Calculated properties

Within r2SCAN, intermetallic PdAu₂Ga₈ in C2/m, monoclinic is found to have a cell volume (22 atoms) of 390.1 Å³.
Within PBE, MgZnTe2 in Pmn21 is found to have a cell volume of 254.5 Å³ and a number of formula units Z of 2.